Simulation summary

Compound & Space group & System & Method & Remark & Result \\
\hline
SrSnGeO5 & C2/c & - & an optimally tuned hybrid (PBE-based, with a spin-orbit correction) & - & calculated excess of the least direct gap over the band gap, by the optimally tuned hybrid 0.08 eV \\
β-sodium diuranate & - & - & r2SCAN & - & elastic constant (C11) 81.7 GPa; elastic constant (C12) 39.5 GPa; elastic constant (C13) 44.2 GPa; elastic constant (C22) 160 GPa; elastic constant (C23) 77.7 GPa; elastic constant (C33) 184 GPa \\
TiTeSe4 & C2/m & - & r2SCAN+rVV10 & - & mean Bader basin volume (Ti) 9.9 Å³; mean Bader basin volume (Te) 21.0 Å³; mean Bader basin volume (Se) 30.7 Å³ \\
PdZn2 & Cmcm & - & r2SCAN & - & field gradient Vzz (Pd) 3.30 ×10²¹ V/m²; field gradient's asymmetry (Pd) 0.75; quadrupole coupling size (Pd) 52.6 MHz; highest NQR line (Pd) 14.5 MHz \\
C$_7$H$_5$Cl$_5$OTi & P$\bar{1}$ & - & r2SCAN+rVV10 & - & mean Bader charge (Ti) 2.12 e; mean Bader charge (H) 0.09 e; mean Bader charge (C) 0.14 e; mean Bader charge (O) -1.23 e; mean Bader charge (Cl) -0.47 e \\
chalcopyrite magnesium silicon phosphide & I$\bar{4}$2d & oxygen incorporated on the phosphorus sublattice, in the growth limit that most favours this defect & r2SCAN with HSE06 band edges & - & formation energy with Fermi level in mid gap 2.20 eV \\
Rb2ZrF6 & Cmcm & - & r2SCAN & - & mean electron mass 26.00 electron masses \\
MoS$_2$ monolayer/Ir(100) interface & - & - & r2SCAN+rVV10 & - & unrelaxed work of separation 1.872 J/m²; spacing 2.225 Å; work function of the contact 5.757 eV; change of vacuum level on adding the sheet -0.760 eV \\
Ca$_2$Cu$_5$Al$_2$ intermetallic & P4/mmm & - & optPBE-vdW & - & volume 17.9 Å³ per atom \\
Mn$_6$Ni$_{16}$As$_7$ (manganese nickel arsenide) & Fm$\bar{3}$m & - & r2SCAN & the magnetic order is undecided & largest atomic moment 3.93 μB; magnetisation 0.84 T; size of the spin polarisation at Fermi level 39 %; lead of parallel spins over the best other order 3 meV per magnetic atom \\
Bi2Se3 & C2/m & As on Se's site, site 4i at 0.17 0 0.14, in the growth that favours it most & r2SCAN+rVV10 with HSE06 band edges & - & formation energy with Fermi level in mid gap 0.87 eV \\
AcCuO3 & Pm-3m & - & r2SCAN & - & energy of formation -2.28 eV per atom \\
HgAl$_2$TeSe$_3$ & P1 & - & r2SCAN & - & r2SCAN gap without the coupling 1.74 eV \\
ordered AgBr$_{0.75}$I$_{0.25}$ & I$\bar{4}$2m & - & r2SCAN & - & mean electronic relative permittivity 4.159; long-wavelength refractive index (mean over directions) 2.039 \\
Mn3FeTe6 & R3 & - & HSE06 & - & calculated band gap 0.00 eV \\
Mn5B3 & I4/mcm & (110) surface & r2SCAN & on the B side of (110), O next to Mn, H to B and Mn & energy of H2O's fragments side by side in r2SCAN -0.89 eV \\